Crystal	Symmetry	System	Functional	Remark	Result
SrZn2As2	P-3m1	Sr vacancy	r2SCAN with HSE06 band edges	-	acceptor ionization energy (-/0) 0.01 eV; (-/0) level's depth below the conduction band minimum 1.13 eV; (2-/-) level relative to the valence band maximum 0.06 eV; (2-/-) level's depth below the conduction band minimum 1.08 eV
Y4Al2O9	P21/c	interstitial O	r2SCAN with HSE06 band edges	-	(+/2+) level relative to the valence band maximum 0.02 eV; (+/2+) level's depth below the conduction band minimum 6.11 eV; (0/+) level relative to the valence band maximum 1.11 eV; donor ionization energy (0/+) 5.02 eV; (2-/0) level relative to the valence band maximum 2.55 eV; (2-/0) level's depth below the conduction band minimum 3.58 eV
Y₂MoO₃(SeO₃)₃	P1̄	Y interstitial	DD-RSH-CAM	-	(+/3+) level relative to the valence band maximum 2.84 eV; (+/3+) level's depth below the conduction band minimum 2.53 eV; (0/+) level relative to the valence band maximum 3.63 eV; donor ionization energy (0/+) 1.75 eV
Zr₂N₂Se	P6₃/mmc	N vacancy	HSE	further charges may be stable	(2+/3+) level relative to the valence band maximum 0.20 eV; (2+/3+) level's depth below the conduction band minimum 0.95 eV; (+/2+) level relative to the valence band maximum 0.46 eV; (+/2+) level's depth below the conduction band minimum 0.70 eV; (0/+) level relative to the valence band maximum 1.14 eV; donor ionization energy (0/+) 0.01 eV
triclinic tungstia	P1̄	O interstitial	HSE	-	(+/2+) level relative to the valence band maximum 1.59 eV; (+/2+) level's depth below the conduction band minimum 1.38 eV; (0/+) level relative to the valence band maximum 1.67 eV; donor ionization energy (0/+) 1.30 eV; (2-/0) level relative to the valence band maximum 2.60 eV; (2-/0) level's depth below the conduction band minimum 0.37 eV
baddeleyite-type hafnium(IV) oxide	-	Mg–Si complex (Mg_{Hf}–Si_{Hf})	r²SCAN	some electrons of Mg_Hf–Si_Hf(-3) may be the host's own; some electrons of Mg_Hf–Si_Hf(-4) may be the host's own; Mg_Hf–Si_Hf(-4) may not be converged	(4-/3-) level relative to the valence band maximum 4.90 eV
Cu2AlBSe4	I-4	Mg on Cu's site, site 2c at 0 0.5 0.25	r2SCAN with HSE06 band edges	-	(-/+) level relative to the valence band maximum 2.18 eV; (-/+) level's depth below the conduction band minimum 0.46 eV
ordered GeSe₀.₅S₀.₅	P2₁/m	F-on-S substitution	r2SCAN+rVV10 with HSE06 band edges	further charges may be stable	(-/+) level relative to the valence band maximum 0.88 eV; (-/+) level's depth below the conduction band minimum 0.66 eV
LaSbO₄ (lanthanum orthoantimonate)	P2₁/c	W-on-Sb substitution	DD-RSH-CAM	-	(0/+) level relative to the valence band maximum 4.52 eV; acceptor ionization energy (-/0) 6.08 eV
Ag₂BeSnS₄	I4̄	Ag vacancy, site 2a at 0 0 0	r2SCAN with HSE06 band edges	-	acceptor ionization energy (-/0) 0.12 eV; (-/0) level's depth below the conduction band minimum 1.96 eV
AgZnAlF6	P-31c	F vacancy	r2SCAN with HSE06 band edges	-	(-/+) level relative to the valence band maximum 3.05 eV; (-/+) level's depth below the conduction band minimum 1.59 eV
HgCd₂Te₃	Cmc2₁	Te interstitial	HSE	-	(+/2+) level relative to the valence band maximum 0.28 eV; (+/2+) level's depth below the conduction band minimum 0.78 eV; (0/+) level relative to the valence band maximum 0.33 eV; donor ionization energy (0/+) 0.73 eV
monoclinic zirconium(IV) oxide	-	interstitial Mg atom	r2SCAN with HSE06 band edges	further charges may be stable	(+/2+) level relative to the valence band maximum 4.38 eV; (+/2+) level's depth below the conduction band minimum 0.82 eV
Si₂(CN₂)N₂	Aea2	As-on-Si substitution	DD-RSH-CAM	-	(-/+) level relative to the valence band maximum 3.76 eV; (-/+) level's depth below the conduction band minimum 3.70 eV
Cu₂MgSiSe₃S	Cm	interstitial H atom	HSE	-	(-/+) level relative to the valence band maximum 0.99 eV; (-/+) level's depth below the conduction band minimum 1.23 eV
alpha-quartz germanium(IV) oxide	P3₁21	Al–F complex (Al_{Ge}–F_{O})	r²SCAN	Al_Ge–F_O(-2) is lower with its parts further apart	(2-/0) level relative to the valence band maximum 4.48 eV